DFT results

Q: What does r2SCAN give for O6PdSr4 [R-3c, #167]?
A: The mean longitudinal polar phonon is 48 meV.

Q: What does r2SCAN+rVV10 give for P4/ncc Sr3SiO5(100) on Fm-3m Tl2PtCl6(100)?
A: The work of separation is 0.868 J/m², the shortest distance across is 2.27 Å and the interface dipole is -2.90 eV.

Task: estimate the HSE06 result for CdHgMgTe4Zn [Cm, #8] (under biaxial strain of -1% in the (010) plane).
Answer: longest distance from Cd to its first shell of neighbours 2.825 Å and strain normal to the (010) plane 0.949 %

Task: estimate the r2SCAN result for AlCrPt2 [P4/mmm, #123].
Answer: reflectance (450 nm) 53 %, reflectance (550 nm) 61 %, reflectance (633 nm) 59 % and reflectance (650 nm) 59 %

Q: What does r2SCAN give for Au3LaZn [Pnma, #62]?
A: The plasma frequency is 3.68 eV, the rms Fermi velocity is 4.69 ×10⁵ m/s, the resistivity times mean free path is 19.1 ×10⁻¹⁶ Ω m², the lowest plasma frequency is 3.38 eV, the highest plasma frequency is 4.00 eV and the resistivity times mean free path along best axis is 16.7 ×10⁻¹⁶ Ω m².

Q: What does HSE06 give for Rb2KUBr6 [C2/m]?
A: The calculated band gap is 2.9 eV.

Q: What does r2SCAN+rVV10 give for Ba2SbSe3 [Immm]?
A: The interband ε2 (0.5 eV) is 0.77, the interband ε2 (0.75 eV) is 4.8, the interband ε2 (1 eV) is 20, the interband ε2 (1.25 eV) is 8.6, the interband ε2 (1.5 eV) is 4.5 and the interband ε2 (2 eV) is 2.4.

Q: What does r2SCAN give for Co2HfYZn [Imm2, #44]?
A: The volume is 17 Å³/atom.

Task: estimate the r2SCAN+rVV10 result for C18H18O4 [P-1, #2].
Answer: electron mass (at 25° from a) 7.0 m_e and electron mass (at 8° from [1−10]) 20 m_e

Q: What does r2SCAN+rVV10 give for P4/mmm NbRu(110) on R-3c InF3(0001) (remark: this method failed a lab check: work of separation)?
A: The work of separation is 1.87 J/m².

Q: What does r2SCAN with HSE06 band edges give for Nd replacing Ag in silver metagermanate [P212121, #19] (Wyckoff position 4a at (0.09, 0.13, 0.62), chemical potentials set by the host's decomposition phases) (remark: further charges may be stable)?
A: The formation energy with Fermi level at valence band top (charge +2) is 0.66 eV.

Task: estimate the SevenNet-0 (machine-learned potential) result for Nb6NiW5 [Immm, #71].
Answer: bulk modulus 240 GPa

Q: What does r2SCAN give for BaIn9Mg3 [C2/m, #12]?
A: The nearest neighbours (Mg–In) is 3.01 Å, the nearest neighbours (In–In) is 3.10 Å and the nearest neighbours (Ba–In) is 3.68 Å.

Task: estimate the r2SCAN result for KY3F10-type F10KYb3.
Answer: gap slope with pressure 0.0 meV/GPa, calculated gap slope with log volume 0.00 eV, calculated least direct gap slope with log volume -0.15 eV, log moment slope with log volume 0.00 and hydrostatic bulk modulus 102 GPa

Task: estimate the r2SCAN result for Al3C6Zr4 [P6_3/mmc, #194].
Answer: mean Bader basin volume (Zr) 11.6 Å³, mean Bader basin volume (Al) 4.2 Å³ and mean Bader basin volume (C) 16.9 Å³

Task: estimate the PBEsol result for In2La5N2Y [I4/mmm, #139].
Answer: lowest optical phonon at the zone centre (negative if imaginary) 38.92 cm⁻¹